Compound, Symmetry, System, experimental value, Theory, Result
LaPd2SbAs, Cmcm, constrained to the LaMn2SbAs lattice, -, PBEsol+DMFT, γ 5.200 mJ/(mol K²)
NbAu, P4/mmm, -, -, PBEsol+DMFT, γ 4.878 mJ/(mol K²)
AgSb3S6, P21/m, -, -, r2SCAN, energy above the ground-state hull 92 meV/atom; cohesive energy 2.99 eV per atom; DOS at E_F 0.42 per eV per atom; γ_band 9.9 mJ/(mol K²); crystal density 4.64 g/cm^3; formation energy with SOC -0.157 eV per atom
Sc2SiC, C2/c, -, -, r2SCAN, energy above the ground-state hull 86 meV/atom; cohesive energy 5.74 eV per atom; DOS at E_F 0.11 per eV per atom; γ_band 1.04 mJ/(mol K²); crystal density 3.24 g/cm^3
Ba3Sr, P-6m2, -, -, r2SCAN, energy above the ground-state hull 0.0 meV/atom; cohesive energy 2.03 eV per atom; DOS at E_F 0.51 per eV per atom; γ_band 4.84 mJ/(mol K²); crystal density 3.22 g/cm^3
PbSi3, Fmm2, -, -, PET-OMAD-S (machine-learned potential), wavenumber of the lowest-lying optical phonon at the Brillouin zone centre (negative if imaginary) 74.69 cm^-1; orientation-averaged linear thermal expansion coefficient α_L(300 K) 0.673 ppm/K; mode-averaged Grüneisen parameter at room temperature 0.083; C_p(300 K) 87.36 J/(mol K); entropy at 298.15 K 122.80 J/(mol K)
HgPdP2O7, C2/c, -, -, r2SCAN, vibrational contribution to the entropy at 50 K 32 J/(mol K); vibrational contribution to the entropy at 100 K 77 J/(mol K); vibrational contribution to the entropy at 200 K 156 J/(mol K); vibrational contribution to the entropy at 298 K 222 J/(mol K); vibrational contribution to the entropy at 600 K 370 J/(mol K); vibrational contribution to the entropy at 1000 K 498 J/(mol K)
ilmenite-type ZnTiO3, R-3, -, -, r2SCAN, heat capacity at 50 K and constant volume 11.5 J/(mol K); heat capacity at 100 K and constant volume 36.0 J/(mol K); heat capacity at 200 K and constant volume 74.5 J/(mol K); heat capacity at 298 K and constant volume 95.0 J/(mol K); heat capacity at 600 K and constant volume 115.5 J/(mol K); heat capacity at 1000 K and constant volume 121.5 J/(mol K)
ScHf2Zr7, Immm, -, -, r2SCAN, energy above the ground-state hull 80 meV/atom; cohesive energy 5.60 eV per atom; DOS at E_F 0.94 per eV per atom; γ_band 22.1 mJ/(mol K²); crystal density 7.47 g/cm^3; formation energy with SOC 0.055 eV per atom
BaLaPd2, P21/m, -, -, r2SCAN, energy above the ground-state hull 0.0 meV/atom; cohesive energy 4.26 eV per atom; DOS at E_F 0.63 per eV per atom; γ_band 5.96 mJ/(mol K²); crystal density 7.20 g/cm^3
Al4As2O9, Pbam, -, -, r2SCAN, heat capacity at 50 K and constant volume 20 J/(mol K); heat capacity at 100 K and constant volume 75 J/(mol K); heat capacity at 200 K and constant volume 183 J/(mol K); heat capacity at 298 K and constant volume 252 J/(mol K); heat capacity at 600 K and constant volume 333 J/(mol K); heat capacity at 1000 K and constant volume 358 J/(mol K)
Mg2NF, I41/amd, -, -, r2SCAN, heat capacity at 50 K and constant volume 6.4 J/(mol K); heat capacity at 100 K and constant volume 26.0 J/(mol K); heat capacity at 200 K and constant volume 60.4 J/(mol K); heat capacity at 298 K and constant volume 77.2 J/(mol K); heat capacity at 600 K and constant volume 93.2 J/(mol K); heat capacity at 1000 K and constant volume 97.2 J/(mol K)
CaFe2Si2, I4/mmm, -, -, r2SCAN, energy above the ground-state hull 33 meV/atom; cohesive energy 4.50 eV per atom; DOS at E_F 0.37 per eV per atom; γ_band 4.30 mJ/(mol K²); crystal density 4.37 g/cm^3
Pd6Au2Ga, P42/mnm, -, -, r2SCAN, energy above the ground-state hull 36 meV/atom; cohesive energy 4.05 eV per atom; DOS at E_F 0.42 per eV per atom; γ_band 8.82 mJ/(mol K²); crystal density 13.17 g/cm^3; formation energy with SOC -0.249 eV per atom
Ag4Ni4Bi, I4/mmm, -, -, PBEsol+DMFT, γ 57.204 mJ/(mol K²)
Dy2B4C, Immm, -, -, r2SCAN, energy above the ground-state hull 0.0 meV/atom; DOS at E_F 0.22 per eV per atom; γ_band 3.57 mJ/(mol K²); crystal density 7.79 g/cm^3
NiMnSbO6, P-31c, -, -, r2SCAN+U, energy above the ground-state hull 154 meV/atom; DOS at E_F 0.41 per eV per atom; γ_band 8.73 mJ/(mol K²); crystal density 5.86 g/cm^3; formation energy with SOC -1.417 eV per atom
Li3Mg3In2, R3m, -, -, r2SCAN, energy above the ground-state hull 0.0 meV/atom; cohesive energy 2.10 eV per atom; DOS at E_F 0.21 per eV per atom; γ_band 4.00 mJ/(mol K²); crystal density 3.35 g/cm^3
Ti4InC2Sb, P-6m2, -, -, r2SCAN, energy above the ground-state hull 33 meV/atom; cohesive energy 5.64 eV per atom; DOS at E_F 0.36 per eV per atom; γ_band 6.88 mJ/(mol K²); crystal density 6.26 g/cm^3; formation energy with SOC -0.775 eV per atom
Sr2Ag2In, P4/mbm, -, -, r2SCAN, energy above the ground-state hull 53 meV/atom; cohesive energy 2.69 eV per atom; DOS at E_F 0.55 per eV per atom; γ_band 6.50 mJ/(mol K²); crystal density 5.83 g/cm^3
RhCu3Al4, P4/mmm, -, -, r2SCAN, energy above the ground-state hull 53 meV/atom; cohesive energy 4.38 eV per atom; DOS at E_F 0.33 per eV per atom; γ_band 6.16 mJ/(mol K²); crystal density 6.40 g/cm^3
VCo3(0001) surface, R-3m, slab thickness = 13.9 Å, -, PBEsol+DMFT, γ 22.584 mJ/(mol K²)
CuGe2P3, Cc, -, -, r2SCAN, vibrational contribution to the entropy at 50 K 11.4 J/(mol K); vibrational contribution to the entropy at 100 K 43.2 J/(mol K); vibrational contribution to the entropy at 200 K 105.6 J/(mol K); vibrational contribution to the entropy at 298 K 154.2 J/(mol K); vibrational contribution to the entropy at 600 K 251.4 J/(mol K); vibrational contribution to the entropy at 1000 K 326.4 J/(mol K)
MgZr12Al3, P4/mmm, -, -, r2SCAN, energy above the ground-state hull 12 meV/atom; cohesive energy 5.27 eV per atom; DOS at E_F 0.83 per eV per atom; γ_band 31.2 mJ/(mol K²); crystal density 5.84 g/cm^3
NiBiTe, Pmn21, -, -, PBEsol+DMFT, γ 5.874 mJ/(mol K²)
Heusler Ru2HfSn, -, -, -, r2SCAN, energy above the ground-state hull 0.0 meV/atom; cohesive energy 6.24 eV per atom; DOS at E_F 0.03 per eV per atom; γ_band 0.32 mJ/(mol K²); crystal density 12.63 g/cm^3; formation energy with SOC -0.685 eV per atom
TiCoPt2, P4/mmm, -, -, r2SCAN+DMFT at 600 K with a fixed double counting, "proportion of states on the magnetic ions at the poorer edge of the DMFT band gap, defined as 0 if the gap is absent or set by a broad band 0.00 %; electronic heat capacity coefficient by DMFT 12.64 mJ/(mol K²)"
CoRhSi4, P4/mmm, -, -, r2SCAN, orientation-averaged linear thermal expansion coefficient α_L(300 K) 8.446 ppm/K; mode-averaged Grüneisen parameter at room temperature 1.836; C_p(300 K) 131.04 J/(mol K); entropy at 298.15 K 134.58 J/(mol K)
HfNi2Rh, P4/mmm, -, -, r2SCAN, energy above the ground-state hull 0.0 meV/atom; cohesive energy 5.89 eV per atom; DOS at E_F 0.57 per eV per atom; γ_band 5.32 mJ/(mol K²); crystal density 12.26 g/cm^3; formation energy with SOC -0.612 eV per atom
YBe13, Fm-3c, -, density 2.55 g/cm³ (X-ray density), r2SCAN, energy above the ground-state hull 0.0 meV/atom; cohesive energy 4.02 eV per atom; DOS at E_F 0.18 per eV per atom; γ_band 5.9 mJ/(mol K²); crystal density 2.59 g/cm^3
Sc5ZrP6, C2/m, -, -, r2SCAN, energy above the ground-state hull 0.0 meV/atom; cohesive energy 5.53 eV per atom; DOS at E_F 0.17 per eV per atom; γ_band 4.8 mJ/(mol K²); crystal density 3.71 g/cm^3
UPu3P4, Pm-3m, -, -, r2SCAN, energy above the ground-state hull 0.0 meV/atom; cohesive energy 5.07 eV per atom; DOS at E_F 0.82 per eV per atom; γ_band 15.44 mJ/(mol K²); crystal density 9.69 g/cm^3; formation energy with SOC -1.491 eV per atom